Calculated properties

HSE06 + spin-orbit coupling gives p-type conduction in Cu3AsO4 in P-43m a Seebeck coefficient S at T = 600 K and doping concentration 1e+18 cm⁻³ of -222 μV K⁻¹, a Seebeck coefficient S at T = 600 K and doping concentration 1e+19 cm⁻³ of 54 μV K⁻¹, a Seebeck coefficient S at T = 600 K and doping concentration 1e+20 cm⁻³ of 385 μV K⁻¹ and a Seebeck coefficient S at T = 600 K and doping concentration 1e+21 cm⁻³ of 204 μV K⁻¹.
r²SCAN + spin-orbit coupling gives holes in beta-HfMo2O8 in C2/c a Seebeck coefficient S at T = 600 K and doping concentration 1e+18 cm⁻³ of 810 μV K⁻¹, a Seebeck coefficient S at T = 600 K and doping concentration 1e+19 cm⁻³ of 611 μV K⁻¹, a Seebeck coefficient S at T = 600 K and doping concentration 1e+20 cm⁻³ of 413 μV K⁻¹ and a Seebeck coefficient S at T = 600 K and doping concentration 1e+21 cm⁻³ of 218 μV K⁻¹.
r²SCAN + spin-orbit coupling predicts that p-type conduction in Ba2SrO3 in Fddd has a Seebeck coefficient S at T = 600 K and doping concentration 1e+18 cm⁻³ of 777 μV K⁻¹, a Seebeck coefficient S at T = 600 K and doping concentration 1e+19 cm⁻³ of 579 μV K⁻¹, a Seebeck coefficient S at T = 600 K and doping concentration 1e+20 cm⁻³ of 380 μV K⁻¹ and a Seebeck coefficient S at T = 600 K and doping concentration 1e+21 cm⁻³ of 180 μV K⁻¹.
HSE06 + spin-orbit coupling predicts that electrons in HP-KB3O5 in C2/c has a Seebeck coefficient S at T = 600 K and doping concentration 1e+18 cm⁻³ of -529 μV K⁻¹, a Seebeck coefficient S at T = 600 K and doping concentration 1e+19 cm⁻³ of -332 μV K⁻¹ and a Seebeck coefficient S at T = 600 K and doping concentration 1e+20 cm⁻³ of -152 μV K⁻¹.
r²SCAN + spin-orbit coupling predicts that p-type conduction in Sc3SnB in Pm-3m (remark: The undoped crystal's own electrons and holes change the coefficient by 10 μV/K or more up to 10²¹ per cm³ at 300 K, up to 10²¹ at 600 K and up to 10²¹ at 900 K, and the second set's often at heavier doping and lower temperature too. Those values hang on the overlap, and on giving electrons and holes the same relaxation time. r2SCAN can close a real gap. HSE06 gives these bands no gap) has a Seebeck coefficient S at T = 600 K and doping concentration 1e+18 cm⁻³ of 37 μV K⁻¹, a Seebeck coefficient S at T = 600 K and doping concentration 1e+19 cm⁻³ of 37 μV K⁻¹, a Seebeck coefficient S at T = 600 K and doping concentration 1e+20 cm⁻³ of 39 μV K⁻¹ and a Seebeck coefficient S at T = 600 K and doping concentration 1e+21 cm⁻³ of 47 μV K⁻¹.
HSE06 + spin-orbit coupling predicts that p-type conduction in PbSn3Te4 in Cmmm has a Seebeck coefficient S at T = 600 K and doping concentration 1e+18 cm⁻³ of 60 μV K⁻¹, a Seebeck coefficient S at T = 600 K and doping concentration 1e+19 cm⁻³ of 147 μV K⁻¹, a Seebeck coefficient S at T = 600 K and doping concentration 1e+20 cm⁻³ of 161 μV K⁻¹ and a Seebeck coefficient S at T = 600 K and doping concentration 1e+21 cm⁻³ of 67 μV K⁻¹.
HSE06 + spin-orbit coupling predicts that holes in Al5P3S3 in Pmm2 has a Seebeck coefficient S at T = 600 K and doping concentration 1e+18 cm⁻³ of 685 μV K⁻¹, a Seebeck coefficient S at T = 600 K and doping concentration 1e+19 cm⁻³ of 487 μV K⁻¹, a Seebeck coefficient S at T = 600 K and doping concentration 1e+20 cm⁻³ of 288 μV K⁻¹ and a Seebeck coefficient S at T = 600 K and doping concentration 1e+21 cm⁻³ of 89 μV K⁻¹.
HSE06 + spin-orbit coupling gives n-type carriers in Ga2S3 in R-3m a Seebeck coefficient S at T = 600 K and doping concentration 1e+18 cm⁻³ of -526 μV K⁻¹, a Seebeck coefficient S at T = 600 K and doping concentration 1e+19 cm⁻³ of -330 μV K⁻¹, a Seebeck coefficient S at T = 600 K and doping concentration 1e+20 cm⁻³ of -152 μV K⁻¹ and a Seebeck coefficient S at T = 600 K and doping concentration 1e+21 cm⁻³ of -50 μV K⁻¹.
r²SCAN + spin-orbit coupling predicts that p-type conduction in Pb4Zr3TiO12 in I4mm has a Seebeck coefficient S at T = 600 K and doping concentration 1e+18 cm⁻³ of 596 μV K⁻¹, a Seebeck coefficient S at T = 600 K and doping concentration 1e+19 cm⁻³ of 399 μV K⁻¹, a Seebeck coefficient S at T = 600 K and doping concentration 1e+20 cm⁻³ of 209 μV K⁻¹ and a Seebeck coefficient S at T = 600 K and doping concentration 1e+21 cm⁻³ of 69 μV K⁻¹.
HSE06 + spin-orbit coupling gives n-type carriers in Sb2O3 in Pccn a Seebeck coefficient S at T = 600 K and doping concentration 1e+18 cm⁻³ of -553 μV K⁻¹, a Seebeck coefficient S at T = 600 K and doping concentration 1e+19 cm⁻³ of -357 μV K⁻¹, a Seebeck coefficient S at T = 600 K and doping concentration 1e+20 cm⁻³ of -181 μV K⁻¹ and a Seebeck coefficient S at T = 600 K and doping concentration 1e+21 cm⁻³ of -61 μV K⁻¹.
HSE06 + spin-orbit coupling predicts that p-type conduction in Cu2ZrTeS2 in C2/m has a Seebeck coefficient S at T = 600 K and doping concentration 1e+18 cm⁻³ of 494 μV K⁻¹, a Seebeck coefficient S at T = 600 K and doping concentration 1e+19 cm⁻³ of 301 μV K⁻¹ and a Seebeck coefficient S at T = 600 K and doping concentration 1e+20 cm⁻³ of 112 μV K⁻¹.
HSE06 + spin-orbit coupling predicts that n-type carriers in CsB3H8 in Cmcm has a Seebeck coefficient S at T = 600 K and doping concentration 1e+18 cm⁻³ of -714 μV K⁻¹, a Seebeck coefficient S at T = 600 K and doping concentration 1e+19 cm⁻³ of -517 μV K⁻¹, a Seebeck coefficient S at T = 600 K and doping concentration 1e+20 cm⁻³ of -328 μV K⁻¹ and a Seebeck coefficient S at T = 600 K and doping concentration 1e+21 cm⁻³ of -171 μV K⁻¹.
HSE06 + spin-orbit coupling gives n-type carriers in RbGeIO6 in P312 a Seebeck coefficient S at T = 600 K and doping concentration 1e+18 cm⁻³ of -528 μV K⁻¹, a Seebeck coefficient S at T = 600 K and doping concentration 1e+19 cm⁻³ of -332 μV K⁻¹, a Seebeck coefficient S at T = 600 K and doping concentration 1e+20 cm⁻³ of -153 μV K⁻¹ and a Seebeck coefficient S at T = 600 K and doping concentration 1e+21 cm⁻³ of -44 μV K⁻¹.
r²SCAN + spin-orbit coupling gives holes in K3LuV2O8 in P-3m1 (remark: The holes are so heavy that they may hop rather than move in bands, which the calculation assumes) a Seebeck coefficient S at T = 600 K and doping concentration 1e+18 cm⁻³ of 860 μV K⁻¹, a Seebeck coefficient S at T = 600 K and doping concentration 1e+19 cm⁻³ of 662 μV K⁻¹, a Seebeck coefficient S at T = 600 K and doping concentration 1e+20 cm⁻³ of 464 μV K⁻¹ and a Seebeck coefficient S at T = 600 K and doping concentration 1e+21 cm⁻³ of 267 μV K⁻¹.
r²SCAN + spin-orbit coupling gives n-type carriers in Cs2UO2Cl4 in C2/m (remark: The electrons are so heavy that they may hop rather than move in bands, which the calculation assumes) a Seebeck coefficient S at T = 600 K and doping concentration 1e+18 cm⁻³ of -784 μV K⁻¹, a Seebeck coefficient S at T = 600 K and doping concentration 1e+19 cm⁻³ of -586 μV K⁻¹, a Seebeck coefficient S at T = 600 K and doping concentration 1e+20 cm⁻³ of -387 μV K⁻¹ and a Seebeck coefficient S at T = 600 K and doping concentration 1e+21 cm⁻³ of -181 μV K⁻¹.
r²SCAN + spin-orbit coupling predicts that electrons in Li2B10H10 in P6422 has a Seebeck coefficient S at T = 600 K and doping concentration 1e+18 cm⁻³ of -709 μV K⁻¹, a Seebeck coefficient S at T = 600 K and doping concentration 1e+19 cm⁻³ of -511 μV K⁻¹, a Seebeck coefficient S at T = 600 K and doping concentration 1e+20 cm⁻³ of -313 μV K⁻¹ and a Seebeck coefficient S at T = 600 K and doping concentration 1e+21 cm⁻³ of -118 μV K⁻¹.
r²SCAN + spin-orbit coupling predicts that p-type conduction in LiH2PO2 in C2/m (remark: The holes are so heavy that they may hop rather than move in bands, which the calculation assumes) has a Seebeck coefficient S at T = 600 K and doping concentration 1e+18 cm⁻³ of 797 μV K⁻¹, a Seebeck coefficient S at T = 600 K and doping concentration 1e+19 cm⁻³ of 598 μV K⁻¹, a Seebeck coefficient S at T = 600 K and doping concentration 1e+20 cm⁻³ of 400 μV K⁻¹ and a Seebeck coefficient S at T = 600 K and doping concentration 1e+21 cm⁻³ of 204 μV K⁻¹.
r²SCAN + spin-orbit coupling gives p-type conduction in Ba4Nb2O9 in P-3m1 a Seebeck coefficient S at T = 600 K and doping concentration 1e+18 cm⁻³ of 804 μV K⁻¹, a Seebeck coefficient S at T = 600 K and doping concentration 1e+19 cm⁻³ of 606 μV K⁻¹, a Seebeck coefficient S at T = 600 K and doping concentration 1e+20 cm⁻³ of 408 μV K⁻¹ and a Seebeck coefficient S at T = 600 K and doping concentration 1e+21 cm⁻³ of 219 μV K⁻¹.
HSE06 + spin-orbit coupling gives electrons in Mg4ZnO5 in C2/m a Seebeck coefficient S at T = 600 K and doping concentration 1e+18 cm⁻³ of -447 μV K⁻¹, a Seebeck coefficient S at T = 600 K and doping concentration 1e+19 cm⁻³ of -253 μV K⁻¹ and a Seebeck coefficient S at T = 600 K and doping concentration 1e+20 cm⁻³ of -93 μV K⁻¹.
r²SCAN + spin-orbit coupling gives n-type carriers in Hf(SeO3)2 in P21/c a Seebeck coefficient S at T = 600 K and doping concentration 1e+18 cm⁻³ of -664 μV K⁻¹, a Seebeck coefficient S at T = 600 K and doping concentration 1e+19 cm⁻³ of -467 μV K⁻¹, a Seebeck coefficient S at T = 600 K and doping concentration 1e+20 cm⁻³ of -275 μV K⁻¹ and a Seebeck coefficient S at T = 600 K and doping concentration 1e+21 cm⁻³ of -119 μV K⁻¹.
r²SCAN + spin-orbit coupling predicts that p-type conduction in Th3N4 in R-3m has a Seebeck coefficient S at T = 600 K and doping concentration 1e+18 cm⁻³ of 689 μV K⁻¹, a Seebeck coefficient S at T = 600 K and doping concentration 1e+19 cm⁻³ of 491 μV K⁻¹, a Seebeck coefficient S at T = 600 K and doping concentration 1e+20 cm⁻³ of 293 μV K⁻¹ and a Seebeck coefficient S at T = 600 K and doping concentration 1e+21 cm⁻³ of 101 μV K⁻¹.
HSE06 + spin-orbit coupling gives n-type carriers in AgAlS2 in P3m1 a Seebeck coefficient S at T = 600 K and doping concentration 1e+18 cm⁻³ of -621 μV K⁻¹, a Seebeck coefficient S at T = 600 K and doping concentration 1e+19 cm⁻³ of -426 μV K⁻¹, a Seebeck coefficient S at T = 600 K and doping concentration 1e+20 cm⁻³ of -242 μV K⁻¹ and a Seebeck coefficient S at T = 600 K and doping concentration 1e+21 cm⁻³ of -84 μV K⁻¹.
r²SCAN + spin-orbit coupling predicts that p-type conduction in Cu2GaAlTe4 in I-4 (remark: The undoped crystal's own electrons and holes change the coefficient by 10 μV/K or more up to 10¹⁸ per cm³ at 900 K, and the second set's often at heavier doping and lower temperature too. Those values hang on the gap, and on giving electrons and holes the same relaxation time. r2SCAN usually makes a gap too narrow. HSE06 gives these bands a gap of 1.39 eV) has a Seebeck coefficient S at T = 600 K and doping concentration 1e+18 cm⁻³ of 552 μV K⁻¹, a Seebeck coefficient S at T = 600 K and doping concentration 1e+19 cm⁻³ of 356 μV K⁻¹, a Seebeck coefficient S at T = 600 K and doping concentration 1e+20 cm⁻³ of 178 μV K⁻¹ and a Seebeck coefficient S at T = 600 K and doping concentration 1e+21 cm⁻³ of 72 μV K⁻¹.
HSE06 + spin-orbit coupling predicts that holes in Ba3Bi2TeO9 in P-3c1 has a Seebeck coefficient S at T = 600 K and doping concentration 1e+18 cm⁻³ of 692 μV K⁻¹, a Seebeck coefficient S at T = 600 K and doping concentration 1e+19 cm⁻³ of 493 μV K⁻¹, a Seebeck coefficient S at T = 600 K and doping concentration 1e+20 cm⁻³ of 295 μV K⁻¹ and a Seebeck coefficient S at T = 600 K and doping concentration 1e+21 cm⁻³ of 98 μV K⁻¹.